Calculated properties

When rhombohedral Sc2ZnSnO6 (R3) (+1% uniaxial deformation along [0001]) is calculated with r²SCAN, the unit-cell parameter a is 5.292 angstrom, the c is 14.41 angstrom, the mass per unit volume is 5.272 g/cm^3, the average nearest-neighbor distance is 2.035 angstrom, the shortest bond length from Sn to its first coordination sphere is 2.030 angstrom and the maximum first-shell Sn–neighbour separation r_max is 2.137 angstrom.
We ran r²SCAN on the (001) face of monoclinic Ge7Si9 (Pm) (top layer Ge2Si2, then GeSi3, Ge3Si, GeSi3, Ge2Si2 and GeSi3, from the bulk band edges) and found that its E_vac − E_VBM is 5.05 eV.
When La2Pd3AuSn2 (P3m1) is calculated with r²SCAN, the intraband plasma frequency is 4.06 eV, the r.m.s. Fermi speed is 4.94 ×10⁵ m/s, the product of resistivity and mean free path is 17.0 ×10⁻¹⁶ Ω m², the smallest intraband plasma frequency is 2.79 eV, the plasma frequency along the direction where it is highest is 4.56 eV and the ρλ product along the best axis is 14.4 ×10⁻¹⁶ Ω m².
When platinum is calculated with r²SCAN, the bare intraband plasma frequency ħω_p is 8.86 eV, the quasi-static Q_LSPR (−ε1/ε2) at 633 nm is 1.2, the total solar absorptance of an opaque surface is 19 %, the luminous transmittance T_lum for a 10 nm thin film is 17 % and the ⟨ε2^inter⟩ (800–2500 nm) is 52. Experimentally, it has a plasma energy of 6.6 eV (300 K, infrared Drude fit).